crystal; symmetry; method; result
Y-Mn-Fe compound Y₂Mn₃Fe; #12; PBE; conventional cell volume (Z = 2) 199.4 Å³
YAlN₂ (yttrium aluminum nitride); #123; rVV10; cell volume (4 atoms) 49.92 Å³
MnRh2Ir8; C2/m; r2SCAN; unit cell volume (22 atoms) 308.2 Å³
Ba2MgB2S6; C2/m; PET-MAD-S 1.6 (machine-learned potential); cell volume (22 atoms) 497.2 Å³
Cl31 Dy15 I16 Mg2; #1; optB86b-vdW; "unit cell volume 2152 Å³; number of formula units Z 1; volume per atom 33.62 Å³"
P1 S4 Sb1; #82; optB88-vdW; "unit cell volume 300.6 Å³; number of formula units Z 2"
TaMoTe4; Pmn21; r2SCAN+rVV10; "cell volume 312.6 Å³; number of atoms in the cell 12"
KNaBe2F6; Cm; r2SCAN+rVV10; "conventional cell volume 261.8 Å³; number of formula units Z 2"
Al4 As4 Te1 Zn1; #160; PBEsol; cell volume (hexagonal axes, 30 atoms) 713.0 Å³
In₄AuSb₅ (indium gold antimonide); #160; rev-vdW-DF2; volume of the conventional unit cell (hexagonal axes, 30 atoms) 1058 Å³
Ba2IrO4; I4/mmm; r2SCAN; "cell volume 216.1 Å³; number of atoms in the cell 14; volume per atom 15.43 Å³"
Sm-Zn compound SmZn; #221; r2SCAN; "unit cell volume 47.40 Å³; number of atoms in the cell 2"
AgAuSn4Bi6; P1; PBEsol; "unit cell volume (Z = 1) 438.5 Å³; volume per atom 36.54 Å³"
Hf2ZrMoN4; P4mm; PBE; unit cell volume (Z = 1) 91.86 Å³
O6 S1 Zn7; #5; r2SCAN; cell volume (28 atoms) 354.8 Å³
CaSn2Te3; P-3m1; TM; "volume of the conventional unit cell 190.2 Å³; number of atoms in the cell 6"